Calculated properties

Task: estimate the HSE06 result for Fe16IrAu in C2/m, monoclinic (remark: another spin order may be lower).
Answer: total magnetic moment 46.30 μB per formula unit

Q: What does r²SCAN give for Sc4Pt in I4/m, tetragonal?
A: The magnetic moment per formula unit is 0.00 μB.

Task: estimate the r2SCAN+U result for UO2(OH) in I4/m, tetragonal.
Answer: total spin moment 0.00 μB/formula unit

Task: estimate the r²SCAN result for Na5V2O6 in P-31m, trigonal (remark: another spin order may be lower).
Answer: magnetic moment per formula unit 2.98 μB

Q: What does r²SCAN give for wurtz-stannite Cu2MgSiSe4?
A: The net magnetic moment is 0.00 μB per formula unit.

Q: What does PBEsol give for Ta3NbFe4Co4Ga4 in P-43m, cubic (remark: another spin order may be lower)?
A: The net magnetisation is 4.01 μB per formula unit.

Task: estimate the r2SCAN+D4 result for Sc4Hf5Ge8Se24 in Cm, monoclinic.
Answer: net magnetic moment 0.00 μB per formula unit

Q: What does r²SCAN give for BaCaMg in I4mm, tetragonal?
A: The total magnetic moment is 0.1 μB/formula unit.

Task: estimate the PBEsol result for RuCo5Cu2 in Immm, orthorhombic (remark: another spin order may be lower).
Answer: net moment 8.21 μB/formula unit

Q: What does HSE06 give for Heusler MnFe2Si (remark: other calculations of this phase find no net moment)?
A: The total spin moment is 7.57 μB/formula unit.

Task: estimate the r²SCAN result for GdCoGa2 in Cmmm.
Answer: net moment 0.00 μB/formula unit

Q: What does LDA give for MgCuO2 in Cm, monoclinic (remark: another spin order may be lower)?
A: The total magnetic moment is 1.00 μB per formula unit.

Q: What does PBEsol+SOC give for K2PuCl6 in P-3m1, trigonal (remark: another spin order may be lower)?
A: The net magnetic moment is 3.66 μB per formula unit.

Q: What does r²SCAN give for SrCu3O3 in C2/m, monoclinic?
A: The magnetic moment is 0.00 μB/formula unit.

Task: estimate the r²SCAN result for Co4Ir5 in Immm.
Answer: magnetic moment 0.00 μB per formula unit

Task: estimate the r2SCAN+rVV10 result for RbHfSe2 in R-3m.
Answer: total magnetic moment 0.00 μB/formula unit